orthorhombic strontium lanthanum selenide SrLa2Se3 (space group Immm, No. 71) by r2SCAN+rVV10 → computed band gap 0.00 eV
orthorhombic TiRh6Zn5 intermetallic (space group Cmmm, No. 65) by r2SCAN → states at the Fermi level per eV per atom of its element (Ti 3d) 0.27, states at the Fermi level per eV per atom of its element (Rh 4d) 0.47, states at the Fermi level per eV per atom of its element (Zn 3d) 0.015
triclinic C22H24N4O4Zn (space group P-1, No. 2), oxygen monovacancy, site 2i at 0.12 0.82 0.14, in equilibrium with the phases into which the crystal would decompose by r2SCAN+rVV10 with HSE06 band edges (remark: further charges may be stable) → formation energy with Fermi level at valence band top (charge +2) 0.24 eV, formation energy with Fermi level at valence band top (charge +1) 0.92 eV, formation energy with Fermi level at valence band top (charge 0) 1.44 eV
tetragonal silver gallium aluminum selenide Ag3Ga2AlSe6 (space group I-4, No. 82) by r2SCAN → elastic constant (C11) 77.2 GPa, elastic constant (C12) 50.5 GPa, elastic constant (C13) 50.0 GPa, elastic constant (C33) 66.4 GPa, elastic constant (C44) 20.5 GPa, elastic constant (C66) 26.8 GPa
orthorhombic indium aluminum phosphide InAl2P3 (space group Imm2, No. 44) by r2SCAN → volume 22.1 Å³ per atom
monoclinic barium ruthenium oxide Ba3RuO6 (space group C2/m, No. 12) by r2SCAN → density 6.06 g/cm³
orthorhombic PtGe, (011)-oriented surface by r2SCAN+rVV10 → surface energy 1.25 J/m²
As–Te–Se–S glass (19 at.% As, 13 at.% Te, 37 at.% Se and 31 at.% S) by r2SCAN+rVV10 (remark: a learned potential made the glass; this method failed its lab check; its conductivities tend to be low) → Allen-Feldman thermal conductivity at 300 K 0.140 W/(m K), thermal diffusivity at 300 K 0.106 mm²/s
BaRh2Si9 (space group C2/c), (010) surface, ending in half a plane of Si over Ba, from the bulk band edges by HSE06 → surface ionization energy 4.61 eV
orthorhombic HfTaPt4 intermetallic (space group Pmmm, No. 47) by PBEsol → elastic Debye temperature 269.8 K
Sr2PdTiO6 (space group I4/m) by r2SCAN → density 5.90 g/cm³
cubic calcium fluoride CaF2 (space group Fm-3m, No. 225), oxygen dopant on a fluorine site adjacent to hydrogen in an interstitial position by HSE06 → binding energy (positive if they attract) (between neutral defects) 5.11 eV